Compound, Space group, Case, Method, Remark, Shortest distance from Ba to its first shell of neighbours [Å]
Ba3Bi2O7, "I4/mmm, no. 139", +3% biaxial strain in the (001) plane, DFT-r2SCAN, doubtful: two programs disagree under PBEsol, 2.508